Calculated properties

Task: estimate the r2SCAN meta-GGA result for TlAg2F6 (P21/c).
Answer: calculated VBM-to-CBM gap of the insulating spin channel 1.55 eV

Q: What does r2SCAN meta-GGA give for UPtGa (P-62m)?
A: The Ga 4s PDOS per atom integrated over occupied states is 1.1, the Ga 4s-band center vs. E_F (occupied states) is -6.65 eV, the Ga 4p PDOS per atom integrated over occupied states is 2.0 and the Ga 4p-band center vs. E_F (occupied states) is -3.08 eV.